Simulation summary

| Compound | Space group | Functional | Result |
|---|---|---|---|
| RhPt2Zn4 | I4/mmm | DFT-PBEsol | volume of the conventional unit cell (Z = 2) 210.5 Å³ |
| Sr2Ir | P-3m1 | DFT-PBE | cell volume 116.2 Å³; number of atoms in the cell 3; volume per atom 38.75 Å³ |
| Sc5TiRu6 | Immm | DFT (r2SCAN) | conventional cell volume 382.3 Å³; number of atoms in the cell 24 |
| Rb2LiSbI6 | Fm-3m | DFT-PBEsol | unit cell volume (Z = 4) 1617 Å³ |